DFT results

compound, space group, case, theory, remark, highest phonon wavenumber at q = 0 (without LO–TO splitting) [cm^-1]
NiPd2Sn4, Cm, -, MACE-MPA-0 (machine-learned potential), without LO-TO splitting, 191
AgPd(SO4)2, C2/m, -, DFT (r2SCAN), without LO-TO splitting, 1260
KMgAs, P4/nmm, -, r2SCAN+rVV10, without LO-TO splitting, 303
FrRuF6, R-3m, -, DFT-PBEsol, without LO-TO splitting, 637
Li4CuNBrCl, Imm2, "+1% biaxial strain in (010), no Poisson relaxation", DFT (r2SCAN), without LO-TO splitting, 722
AuO, C2/c, -, DFT (r2SCAN), without LO-TO splitting, 646
Mg4NbPN6, Cm, -, PET-OMAD-S (machine-learned potential), without LO-TO splitting, 912
KMn2Cl7, Cmmm, -, DFT-PBEsol, not the ground state; without LO-TO splitting, 376